DFT results

According to r2SCAN shifted to the HSE06 gap, CuMoO4 (space group P-1) has an E_onset (direct absorption, α = 1/μm) of 3.76 eV, a calculated absorption onset energy minus bandgap of 0.09 eV, an E_onset (direct absorption, α = 10/μm) of 4.07 eV, an α at 589 nm (direct transitions only) of 0.00 per μm and a photovoltaic efficiency limit of a 0.5 μm film from direct optical transitions of 0.4 %.
At the HSE06+D3 level, SnF4 (space group I-43m) (at 6 GPa) shows a calculated direct gap E_g,dir of 4.031 eV.
According to r2SCAN meta-GGA, ErTmO2Se (space group P21/m) has an average Bader volume of Er of 13.9 Å3, an average Bader volume of Tm of 13.6 Å3, an average Bader volume of O of 12.9 Å3 and an average Bader volume of Se of 35.3 Å3.
At the r2SCAN meta-GGA level, BaPdAuZn (space group R3m) shows a Pd quadrupolar coupling constant C_Q (absolute value) of 110 MHz, a highest nuclear quadrupole resonance frequency of palladium of 32.9 MHz, a Zn-site V_zz of 7.56 ×10²¹ V/m², an asymmetry parameter of the electric field gradient at Zn of 0.00, a Zn quadrupolar coupling constant C_Q (absolute value) of 22.3 MHz and a highest nuclear quadrupole resonance frequency of zinc of 6.69 MHz.